HSE06 with spin–orbit coupling run on Ge/Si₀.₂₅Ge₀.₇₁₈₇₅Sn₀.₀₃₁₂₅ interface, (001) orientation, at the in-plane lattice constant of Ge finished: barrier height for electrons going from the first layer to the second layer = -0.0287 eV, barrier height for holes going from the first layer to the second layer = 0.122 eV, calculated bandgap of the first layer = 0.716 eV, calculated bandgap of the second layer = 0.809 eV
HSE06 with spin–orbit coupling run on GaSb/In₀.₅₆₂₅Ga₀.₄₃₇₅As₀.₆₂₅Sb₀.₃₇₅ interface, (001) orientation, at the in-plane lattice constant of GaSb finished: barrier height for electrons going from the first layer to the second layer = -0.630 eV, barrier height for holes going from the first layer to the second layer = 0.233 eV, calculated bandgap of the first layer = 0.589 eV, calculated bandgap of the second layer = 0.192 eV
HSE06 with spin–orbit coupling run on CdTe/MgTe on Cd0.6875Mg0.3125Te(001) finished: barrier height for electrons going from the first layer to the second layer = 1.01 eV, barrier height for holes going from the first layer to the second layer = 0.684 eV, calculated bandgap of the first layer = 1.26 eV, calculated bandgap of the second layer = 2.96 eV
a dielectric-dependent hybrid with spin–orbit coupling run on BaSnO₃/BaZrO₃ interface, (001) orientation, at the in-plane lattice constant of LaYO₃ (remark: this method failed a lab check: barrier for electrons) finished: barrier height for electrons going from the first layer to the second layer = 2.72 eV